We ran r2SCAN+U on hexagonal sodium nickel oxide (NaNi4O8) (P6_3/mmc) and found that its volume of the conventional unit cell (26 atoms) is 308.6 Å³ and its volume per atom is 11.87 Å³.
When orthorhombic MgSiAs2 (Pna2_1) is calculated with PET-MAD-S 1.6 (machine-learned potential), the volume of the unit cell is 377.2 Å³ and the number of formula units Z is 4.
When Mo4Ru (R-3m) is calculated with r2SCAN meta-GGA, the conventional cell volume (hexagonal axes) is 229.2 Å³, the number of formula units Z is 3 and the volume per atom is 15.28 Å³.
When orthorhombic lithium silver oxide (LiAg3O2) (Ibam) is calculated with r2SCAN+rVV10, the volume of the conventional unit cell is 329.0 Å³, the number of atoms in the cell is 24 and the volume per atom is 13.71 Å³.
We ran r2SCAN+SOC on cubic ordered PtAl0.25Ga0.75Ge (P-43m) and found that its unit cell volume is 210.7 Å³ and its number of atoms in the cell is 12.
When orthorhombic mercury fluoride (HgF2) (Pnma) is calculated with TM, the conventional cell volume (Z = 4) is 154.8 Å³.
We ran HSE06 hybrid DFT on monoclinic Pb6S5Te (C2/m) and found that its cell volume V is 670.0 Å³ and its number of formula units Z is 2.
When BaRh2In9 (P6/mmm) is calculated with r2SCAN meta-GGA, the cell volume V is 295.8 Å³ and the number of formula units Z is 1.
We ran MACE-MPA-0 (machine-learned potential) on cubic intermetallic TaMnCoAl (F-43m) and found that its unit cell volume (16 atoms) is 209.6 Å³.
We ran MACE-MPA-0 (machine-learned potential) on tetragonal barium calcium cadmium oxide (BaCaCd2O4) (P4/mmm) and found that its cell volume is 132.4 Å³, its number of formula units Z is 1 and its volume per atom is 16.55 Å³.
When δ-TiCu (P4/mmm) is calculated with MACE-MPA-0 (machine-learned potential), the unit-cell volume (2 atoms) is 28.86 Å³.
When cubic tantalum carbide (TaC) (F-43m) is calculated with PET-OMat-S (machine-learned potential), the unit-cell volume is 113.0 Å³ and the number of atoms in the cell is 8.
We ran r2SCAN meta-GGA on orthorhombic molybdenum rhenium hydride (Mo2Re2H3) (Pbam) and found that its volume of the conventional unit cell is 131.6 Å³ and its number of atoms in the cell is 14.
We ran DFT (PBE) on hexagonal close-packed Li and found that its unit cell volume (2 atoms) is 40.26 Å³.
When Ru is calculated with DFT (PBEsol), the unit cell volume is 26.63 Å³ and the number of atoms in the cell is 2.
When trigonal thallium calcium manganese chloride (TlCaMnCl6) (P-3) is calculated with r2SCAN+U+rVV10, the cell volume V (Z = 2) is 489.2 Å³.